DFT results

We ran HSE06 on triclinic YInSiGeO<sub>7</sub> (space group P1) and found that its cell volume is 142.3 Å³ and its number of atoms in the cell is 11. When Pd2AlS3 (space group Cm) is calculated with PET-MAD-S 1.6 (machine-learned potential), the unit-cell volume is 457.5 Å³ and the number of atoms in the cell is 24. We ran PET-MAD-S 1.6 (machine-learned potential) on rhombohedral MgCdPd<sub>3</sub>Si (space group R3m) and found that its unit cell volume (hexagonal axes, Z = 3) is 293.2 Å³. We ran r2SCAN on monoclinic Y<sub>3</sub>Au<sub>7</sub>Ga<sub>4</sub> (space group C2/m) and found that its volume of the conventional unit cell is 543.5 Å³, its number of atoms in the cell is 28 and its volume per atom is 19.41 Å³.